DFT-r2SCAN run on Sc3Rh2Au2 (I4/mmm) finished: cell volume V (14 atoms) = 243.5 Å³
PET-OMAD-S (machine-learned potential) run on RuGe (C2/m) finished: conventional cell volume = 238.4 Å³, number of atoms in the cell = 16
DFT-r2SCAN run on Pb3GeSi4C4Sn4 (C2) finished: cell volume (Z = 2) = 647.9 Å³, volume per atom = 20.25 Å³
DFT-PBE run on K2AgAuO4 (P-1) finished: cell volume V = 129.0 Å³, number of atoms in the cell = 8
r²SCAN+D4 run on Cu3AgBr4 (P-43m) finished: volume of the conventional unit cell (Z = 1) = 192.1 Å³, volume per atom = 24.02 Å³
DFT-r2SCAN run on Zr3P (Cmcm) finished: cell volume V = 320.2 Å³, number of formula units Z = 4, volume per atom = 20.01 Å³
MACE-MPA-0 (machine-learned potential) run on BaB2ZrS3O3 (P1) finished: conventional cell volume (10 atoms) = 178.4 Å³, volume per atom = 17.84 Å³
DFT-r2SCAN run on KNbF6 (P-31c) finished: unit-cell volume = 345.8 Å³, number of formula units Z = 2, volume per atom = 21.61 Å³
SevenNet-l3i5+D3(BJ) (machine-learned potential) run on ZnI2O6 (P3) finished: unit cell volume = 129.1 Å³, number of atoms in the cell = 9, volume per atom = 14.35 Å³
DFT-r2SCAN run on PbV2O6 (P-31m) finished: volume of the conventional unit cell = 113.8 Å³, number of atoms in the cell = 9, volume per atom = 12.64 Å³
DFT-HSE06 run on TlPbGaF6 (P3) (remark: doubtful: it relaxed to a cell whose proportions differ from the given one's by over 8%) finished: volume of the unit cell (9 atoms) = 163.1 Å³, volume per atom = 18.12 Å³
DFT-r2SCAN run on LaPuN3 (P-1) finished: unit-cell volume = 149.9 Å³, number of formula units Z = 2
DFT-r2SCAN run on In2Ge3N4 (C2/m) finished: volume of the conventional unit cell = 1122 Å³, number of formula units Z = 8
DFT-PBEsol run on tetragonal BaTiO3 finished: unit cell volume = 63.27 Å³, number of formula units Z = 1
DFT-HSE06 run on Ba2AcAlO5 (I4/mcm) finished: conventional cell volume = 573.1 Å³, number of formula units Z = 4, volume per atom = 15.92 Å³
BEEF-vdW run on spinel LiTi2O4 (Fd-3m) finished: unit-cell volume = 605.9 Å³, number of formula units Z = 8, volume per atom = 10.82 Å³
PET-MAD-S 1.6 (machine-learned potential) run on HgGaAlSe3Te (P1) finished: unit cell volume = 195.3 Å³, number of formula units Z = 1
r²SCAN+rVV10 run on HfZrBi (P4/nmm) finished: unit cell volume (Z = 2) = 146.2 Å³
DFT-r2SCAN run on SrCu3Al5 (Pnma) finished: volume of the conventional unit cell (36 atoms) = 603.7 Å³
DFT-r2SCAN run on PbTa7O9 (P4/mmm) finished: unit cell volume (17 atoms) = 215.8 Å³
HSE06+D3 run on Cs6OSe2 (Fm-3m) finished: conventional cell volume (36 atoms) = 1281 Å³
DFT-r2SCAN run on Hf5Ge3N (P6_3/mcm) finished: volume of the unit cell = 300.1 Å³, number of formula units Z = 2
DFT-PBEsol run on MgCd5S3Te3 (P3m1) finished: unit-cell volume = 349.3 Å³, number of formula units Z = 1
PET-OMAD-S (machine-learned potential) run on Mg3TiRh4 (R-3m) finished: unit cell volume (hexagonal axes) = 346.4 Å³, number of atoms in the cell = 24, volume per atom = 14.43 Å³